Calculated properties

BaSiP2 (C2/c); r²SCAN+rVV10; formation energy relative to the convex hull: 0.0 meV/atom; atomisation energy per atom: 4.43 eV atom⁻¹; mass density: 3.85 g cm⁻³
InScTe3 (Cmc2_1); r²SCAN+rVV10 and r²SCAN; elastic modulus c11: 63.4 GPa; elastic modulus c12: 13.7 GPa; elastic modulus c13: 19.9 GPa; elastic modulus c22: 34.0 GPa; elastic modulus c23: 9.2 GPa; elastic modulus c33: 74.3 GPa
phosphorene on PbFI; r²SCAN+rVV10; interface binding energy: 13.18 meV/Å²; d_interlayer: 3.666 angstrom; interface dipole: 0.135 eV
Zn3Ag (Pmmn); DFT-r2SCAN; lightness (L*): 84; color coordinate a*: -1; b* (CIELAB color): -6; CIELAB chroma C*: 6
ordered Mg4PdAg2Sn0.5Si0.5 (C2/m), pressure: 6 GPa; DFT-r2SCAN; longest center-to-vertex distance in the Si coordination polyhedron: 2.840 angstrom; (V − V_0)/V_0: -6.794 %
HfGaInF6 (C2); DFT-r2SCAN; minimum hafnium–fluorine bond distance d_min: 1.97 angstrom; minimum gallium–fluorine bond distance d_min: 2.23 angstrom; minimum indium–fluorine bond distance d_min: 2.63 angstrom
PtPdNi2Ge2 (P4mm); DFT-r2SCAN; density of states at the Fermi level: 0.17 per eV per atom
PtV (P4/mmm), biaxial ε_∥ = +1.5%, (100) plane; DFT-PBEsol (remark: without LO-TO splitting); highest Γ-point phonon frequency: 210 cm⁻¹